In2Mo3O12 (R-3c) by r2SCAN+rVV10 => unit-cell volume (hexagonal axes) 1984 Å³, number of atoms in the cell 102, volume per atom 19.45 Å³
NaScTe2 (R3m) by PBEsol => unit-cell volume (hexagonal axes) 373.8 Å³, number of atoms in the cell 12, volume per atom 31.15 Å³
Ga2IrSc (Cmcm) by r2SCAN-L => unit-cell volume 268.6 Å³, number of atoms in the cell 16, volume per atom 16.79 Å³
CdSbTe3 (C2/m) by optB88-vdW => unit-cell volume (20 atoms) 718.2 Å³
beta-tin selenide (Cmcm) by rev-vdW-DF2 => unit-cell volume (8 atoms) 214.3 Å³
hafnium ditelluride (P-3m1) by LDA => unit-cell volume (3 atoms) 83.04 Å³
GaAuCa2 (Fm-3m) by PBEsol+D3 => unit-cell volume 363.6 Å³, number of atoms in the cell 16
ZrAl2SrO6 (Imm2) by rigid-ion Morse (force field) => unit-cell volume (20 atoms) 210.3 Å³
CeOSe (P4/nmm) by r2SCAN => unit-cell volume (Z = 2) 108.9 Å³, volume per atom 18.15 Å³
Sn3Pd2Ca2Ge (Cm) by PBEsol => unit-cell volume (16 atoms) 346.2 Å³, volume per atom 21.64 Å³
NbTi2CN2 (P63mc) by r2SCAN => unit-cell volume (12 atoms) 120.8 Å³
Cd4ZnBeSe6 (Cm) by PBEsol => unit-cell volume (24 atoms) 595.5 Å³, volume per atom 24.81 Å³
ZnSc3N2 (P63/mmc) by r2SCAN => unit-cell volume (Z = 2) 171.6 Å³, volume per atom 14.30 Å³
ZrIrBi (F-43m) by r2SCAN+rVV10 => unit-cell volume 264.8 Å³, number of formula units Z 4
InLu3S (Pm-3m) by PET-MAD-S 1.6 (machine-learned potential) => unit-cell volume (Z = 1) 124.7 Å³
Zn3Mg3SSe5 (Cm) by PET-OMAD-S (machine-learned potential) => unit-cell volume 566.4 Å³, number of atoms in the cell 24